DFT results

formula, symmetry, theory, result, lab value
orthorhombic Ca2IrO4, Cmmm, HSE06, calculated least direct gap 1.37 eV, -
monoclinic GdLuO3, C2, HSE06, calculated least direct gap 5.29 eV; calculated band gap with spin-orbit coupling 5.18 eV, -
trigonal Hg3MnS2F6, P-3m1, HSE06, calculated least direct gap 4.58 eV; calculated band gap with spin-orbit coupling 4.22 eV, -
TlAgSr2Br6, R3, HSE06, calculated least direct gap 4.53 eV; calculated band gap with spin-orbit coupling 4.08 eV; calculated least direct gap with spin-orbit coupling 4.32 eV, -
orthorhombic V3Si2O8, Cmce, HSE06, calculated least direct gap 1.77 eV, -
monoclinic Sr2Ir3O8, C2/m, HSE06, calculated least direct gap 1.52 eV, -
SrGa2Cl8, P2/c, r²SCAN+rVV10, calculated least direct gap 4.78 eV, -
monoclinic InGa2AlO6, P21/c, r2SCAN, calculated least direct gap 3.04 eV, -
rhombohedral CaAg2MnBr6, R-3, HSE06, calculated least direct gap 4.13 eV, -
triclinic Ag5(BF4)2F4, P-1, HSE06, calculated least direct gap 2.16 eV, -
orthorhombic LiYO2, Pnma, r2SCAN, calculated least direct gap 5.34 eV, -
monoclinic Na2V(CO3)(PO4), P21, HSE06, calculated least direct gap 3.43 eV, -
monoclinic SrPb2CrCl8, P2/m, HSE06, calculated least direct gap 3.06 eV; calculated band gap with spin-orbit coupling 3.03 eV, -
rhombohedral Ni2PdTiO6, R3, HSE06, calculated least direct gap 2.30 eV, -
trigonal lithium niobate, -, HSE06, calculated least direct gap 5.18 eV; density 4.66 g/cm³; energy above competing phases -27 meV/atom, "smallest direct gap 4.3 eV (single crystal, 298 K, direct transition), density 4.64 g/cm³ (298 K)"
triclinic Ni2MnV3(PO4)6, P1, HSE06, calculated least direct gap 1.61 eV, -
trigonal Bi3GaAl2Mo2Se13, P312, HSE06+D3, calculated least direct gap 0.86 eV; calculated band gap with spin-orbit coupling 0.85 eV; density 6.39 g/cm³; energy above competing phases 98 meV/atom, -
β-beryllium oxide, -, HSE06, calculated least direct gap 9.18 eV; calculated band gap with spin-orbit coupling 9.13 eV, "BeO (P63mc): band gap 10.6 eV, band gap 10.5 eV"
alpha-magnesium orthosilicate, -, r²SCAN0, calculated least direct gap 8.07 eV; density 3.29 g/cm³; energy above competing phases -26 meV/atom, "optical gap 7.5 eV (forsterite, single crystal, onset of absorption, possibly excitonic, band gap may be higher, optical transmission), density 3.22 g/cm³ (forsterite, specific gravity)"
rhombohedral HfSnO3, R-3, HSE06, calculated least direct gap 4.11 eV; calculated band gap with spin-orbit coupling 3.02 eV; calculated least direct gap with spin-orbit coupling 3.98 eV, -
claudetite (arsenic trioxide), -, HSE06+D3, calculated least direct gap 5.26 eV, band gap 4.0 eV (monoclinic)
monoclinic EuCl4, C2/m, HSE06, calculated least direct gap 1.10 eV, -
hexagonal NaBa3Ir2O9, P63/mmc, HSE06, calculated least direct gap 1.15 eV, -
PdSe2, P21/c, GW (G0W0 from r²SCAN), calculated least direct gap 1.11 eV; quasiparticle weight at valence top 0.73; quasiparticle weight at conduction bottom 0.74; calculated band gap with spin-orbit coupling 0.93 eV; calculated least direct gap with spin-orbit coupling 1.12 eV, PdSe2 (Pbca): band gap 0.4 eV (thermal gap)